Calculated properties

Formula & Space group & System & Functional & Remark & Result \\
\hline
wurtz-stannite Cu$_2$CdSiS$_4$ & - & - & r2SCANh & - & static dielectric constant ε$_0$ 9 \\
Lu3BiO3 & C2/m & holes & r2SCAN with spin–orbit coupling & The undoped crystal's own electrons and holes change the coefficient by 10 μV/K or more up to 10¹⁸ per cm³ at 300 K, up to 10¹⁹ at 600 K and up to 10²⁰ at 900 K, and the second set's often at heavier doping and lower temperature too. Those values hang on the gap, and on giving electrons and holes the same relaxation time. r2SCAN usually makes a gap too narrow. HSE06 gives these bands a gap of 0.48 eV & (PF/τ)_max (300 K) 20 ×10¹⁰ W/(m K² s); (PF/τ)_max (600 K) 43 ×10¹⁰ W/(m K² s); (PF/τ)_max (900 K) 64 ×10¹⁰ W/(m K² s) \\
Ag$_2$GeS$_3$ & Cc & - & MGGAC & - & harmonic mean of the directional hole effective masses 0.851 m_0 \\
PbSb3 & R-3m & - & HSE06 hybrid DFT & - & average DOS within approximately ±0.2 eV of the Fermi level 0.290 states/eV per atom \\
C$_2$H$_6$BF$_4$N$_5$ & P$\bar{1}$ & - & r2SCAN+rVV10 & - & number of 2p electrons per carbon atom in filled states 1.9; C 2p-band center vs. VBM (occupied states) -7.10 eV; number of 1s electrons per hydrogen atom in filled states 0.4; H 1s-band center vs. VBM (occupied states) -8.43 eV; number of 2p electrons per boron atom in filled states 0.8; B 2p-band center vs. VBM (occupied states) -7.70 eV \\
RhPt$_2$Cu$_4$Ni & I4/mmm & ε$_{biax}$ = -0.5% in the (001) plane & PET-OMat-S (machine-learned potential) & - & cell volume per atom 13 Å3/atom \\
TiP2O7 & C2/c & - & r2SCAN meta-GGA & - & electron density-of-states effective mass 5.0 m_0; CB effective density of states at 300 K 2.8e+20 cm^-3; splitting between the lowest and second-lowest conduction bands 0.03 eV; effective mass of a hole (m*$_h$) 5.8 m_0; m*$_{DOS}$,h 7.6 m_0; effective DOS N$_v$ (T = 300 K) 5.3e+20 cm^-3 \\
Pt$_2$PdGe & Fmmm & point defect Ge$_{\mathrm{Pd}}$[0], calculated in a cell of 32 atoms & v2-sregTM & - & average DOS within approximately ±0.4 eV of the Fermi level 0.412 states/eV per atom \\